## RbKAs (space group Pmma)
r2SCAN+rVV10 results
magnetic moment: 0.3 μB/formula unit

## Co-Pt compound Co2Pt7 (space group P-31m, No. 162)
r²SCAN results
total magnetic moment: 6.34 μB per formula unit

## SrPbLa2CoTe2O12 (space group R3, No. 146)
HSE06 results
remark: doubtful: two programs disagree under PBEsol; another spin order may be lower
magnetic moment: 3.00 μB/formula unit

## FeB-type MnB (space group Pnma, No. 62)
PBEsol results
total magnetic moment per formula unit: 1.85 μB